Within r2SCAN meta-GGA, Ba(SCN)2 [C2/c] is found to have an elastic constant (C11) of 36.1 GPa, an elastic constant (C12) of 21.1 GPa, an elastic constant (C13) of 10.7 GPa, an elastic constant (C22) of 33.1 GPa, an elastic constant (C23) of 13.3 GPa and an elastic constant (C33) of 35.5 GPa.
Sr4Sb6O19 [I23] was studied in r2SCAN meta-GGA, where its hydrostatic bulk modulus equals 93.5 GPa.
Within r2SCAN meta-GGA, Sc4Pd2Ga5 [P2/m] is found to have a colour CIELAB (L*) of 78, a colour CIELAB (a*) of 4, a colour CIELAB (b*) of 5 and a colour CIELAB (C*) of 6.
La5PtAg2 [Pbam] was studied in r2SCAN meta-GGA, where its states at Fermi level with spin-orbit coupling equals 1.11 per eV per atom.
FrNbTe3 [P6_3mc] was studied in r2SCAN+rVV10, where its volume equals 36.6 Å³/atom.
LiCrP2O7 [C2] was studied in Boltzmann equation in r2SCAN+U, where its share of the lattice thermal conductivity that is tunnelling between modes at 300 K by the Boltzmann equation in r2SCAN+U equals 17.12 % and its mean width of the phonons, as a share of their frequency, at 300 K by the Boltzmann equation in r2SCAN+U equals 6.38 %.
Within HSE06 hybrid DFT, CdGaCl4 [P-1] is found to have a calculated layer band gap of 3.91 eV.
Within r2SCAN meta-GGA, La4Sb3/CdS(10-10) is found to have an interface energy of -1.33 J/m².
LaIrSiN [P4/nmm] was studied in r2SCAN meta-GGA, where its states at the Fermi level per eV per atom of its element (La 5d) equals 0.36, its states at the Fermi level per eV per atom of its element (La 4f) equals 0.071, its states at the Fermi level per eV per atom of its element (Ir 5d) equals 0.24, its states at the Fermi level per eV per atom of its element (Si 3p) equals 0.13 and its states at the Fermi level per eV per atom of its element (N 2p) equals 0.12.
Within EAM (force field), Fe2PtCo4Ni2 [C2/m] is found to have a volume of 11.4 Å³/atom.
Within HISS, HgSc4As4S [R3m] is found to have a calculated smallest direct gap of 2.612 eV and a hole mass (harmonic mean over directions) of 2.355 m_e.
Na2MgPb [P6_3/mmc] was studied in r2SCAN+SOC (remark: The undoped crystal's own electrons and holes change the coefficient by 10 μV/K or more up to 10²⁰ per cm³ at 300 K, up to 10²⁰ at 600 K and up to 10²⁰ at 900 K, and the second set's often at heavier doping and lower temperature too. Those values, of which some even have their sign reversed, hang on the overlap, and on giving electrons and holes the same relaxation time. r2SCAN can close a real gap. HSE06 gives these bands no gap), where its undoped carriers of each sign (300 K) equals 6.5e+19 per cm³, its undoped carriers of each sign (600 K) equals 8.1e+19 per cm³ and its undoped carriers of each sign (900 K) equals 1.1e+20 per cm³.
Within r2SCAN meta-GGA, Hf8Rh3Ag [P4/mmm] (remark: metallic, and in good metals electrons carry most of the heat) is found to have a bulk over shear modulus of 2.36, a longitudinal sound speed of 4.12 km/s, a transverse sound speed of 2.14 km/s, a mean sound speed of 2.40 km/s, a Debye temperature of 267 K and a minimum lattice thermal conductivity of 0.66 W/(m K).
Y3PdPt2In3 [P-62m] was studied in PBEsol+SOC, where its superconducting temperature at other mu star (0.10) equals 0.71 K and its superconducting temperature at other mu star (0.16) equals 0.12 K.
The (0 0 1) surface of Co2Si3 [P-4c2] (top layer a half-occupied layer of CoSi2, then Co) was studied in r2SCAN meta-GGA, where its moment within spheres of topmost atoms (Co) equals 0.04 μB.
In2AlP2N [Cm] was studied in DFT (PBEsol), where its lowest optical phonon at the zone centre (negative if imaginary) equals 78.21 cm⁻¹.
Hf5Zn [P4/mmm] was studied in HSE06 hybrid DFT, where its calculated band gap equals 0.00 eV.
MgFe4As12 [Im-3] was studied in r2SCAN meta-GGA, where its states at the Fermi level per eV per atom of its element (Fe 3d) equals 0.58, its states at the Fermi level per eV per atom of its element (As 4s) equals 0.020 and its states at the Fermi level per eV per atom of its element (As 4p) equals 0.15.
Within r2SCAN with HSE06 band edges, interstitial Ta in M-YTaO4 [C2/c] (remark: further charges may be stable) is found to have a zero phonon line (hole capture at charge +3) of 2.96 eV, a relaxation energy (hole capture at charge +3) of 0.89 eV, a mean phonon energy (hole capture at charge +3) of 55 meV, a lower bound on the Huang Rhys factor (hole capture at charge +3) of 16.1 and an emission peak if radiative (hole capture at charge +3) of 2.07 eV.
The nitrogen-oxygen pair (NP–OP) in zinc-blende GaP [F-43m] was studied in HSE06 hybrid DFT, where its transition level above valence band (+1/0) equals 1.30 eV, its transition level below conduction band (+1/0) equals 0.94 eV, its transition level above valence band (0/-1) equals 1.39 eV and its transition level below conduction band (0/-1) equals 0.84 eV.
ZnSn2Cl6 [C2/c] was studied in r2SCAN meta-GGA, where its density equals 3.36 g/cm³ and its cohesive energy equals 2.97 eV/atom.
CaCoRuO6 [P312] was studied in HSE06 hybrid DFT, where its calculated least direct gap equals 1.27 eV.
Within HSE06 hybrid DFT, NiCu4 [I4/m] is found to have a density of states within about 0.2 eV of the Fermi level of 0.291 states/eV per atom.
Na2H2P2O6·6H2O [C2/c] was studied in r2SCAN+rVV10, where its field gradient Vzz (Na) equals -0.44 ×10²¹ V/m², its field gradient's asymmetry (Na) equals 0.86, its quadrupole coupling size (Na) equals 1.10 MHz, its highest NQR line (Na) equals 0.613 MHz, its field gradient Vzz (P) equals 3.78 ×10²¹ V/m² and its field gradient's asymmetry (P) equals 0.15.